DFT results

## V2Al3 (P4/m, No. 83)
r2SCAN meta-GGA results
imaginary part of the interband dielectric function at 3 eV: 13
imaginary part of the interband dielectric function at 5 eV: 11